DFT results

rhombohedral strontium orthovanadate [R-3m, #166], -1.5% (0001) biaxial strain / LDA (remark: doubtful) / direction-averaged hole mass mh (harmonic mean): 1.971 m0
monoclinic rubidium zinc phosphate [P2_1, #4] / r2SCAN / calculated density: 3.81 g/cm³ / formation energy ΔEcp relative to the most competing phases: -64 meV per atom / cohesive energy of the solid: 4.72 eV/atom